Computed values

r2SCAN-L predicts that MoPd7Rh (Fmm2) (remark: doubtful: it includes the strain energy of another functional's geometry) has a mixing enthalpy with respect to I4/mmm MoPd8 and I4/mmm MoRh8 of 11.79 meV/atom.